crystal	symmetry	method	remark	result
Li₃MoF₆	P3̄c1, no. 165	r²SCAN+U	-	conventional cell volume 632.4 Å³; number of formula units Z 6
Cs₂Te₅	C2/m, no. 12	PBEsol	-	conventional cell volume 562.8 Å³; number of atoms in the cell 14; volume per atom 40.20 Å³
Ge₄C	R3̄m, no. 166	PET-MAD-S 1.6 (machine-learned potential)	-	cell volume (hexagonal axes, 30 atoms) 549.1 Å³
Ga₃AsSb₂	P3m1, no. 156	r²SCAN+SOC	-	volume of the conventional unit cell (Z = 1) 160.9 Å³
GeV₂I₆	C2/m, no. 12	r²SCAN+U+rVV10	-	volume of the unit cell 606.4 Å³; number of atoms in the cell 18; volume per atom 33.69 Å³
NaBa2TcH6	Fm-3m	r2SCAN	-	unit cell volume (Z = 4) 544.4 Å³
TiGa3O6	R3	PBEsol	-	unit-cell volume (hexagonal axes, 30 atoms) 300.3 Å³
NaBe₂Zn₂P₃	C2/m, no. 12	PBEsol	-	unit cell volume 261.0 Å³; number of formula units Z 2
CsCdAs	C2/m, no. 12	PET-MAD-S 1.6 (machine-learned potential)	doubtful: it relaxed to a cell whose proportions differ from the given one's by over 8%	cell volume V 450.4 Å³; number of formula units Z 4
NbMo2Ge2	P4/mbm	r2SCAN	-	unit-cell volume (Z = 2) 157.4 Å³
211 MAX phase chromium aluminum carbide	-	PBEsol	-	unit cell volume 86.24 Å³; number of formula units Z 2
NiPtS2Cl2	P-3m1	r²SCAN+rVV10	-	unit cell volume (Z = 1) 118.7 Å³; volume per atom 19.78 Å³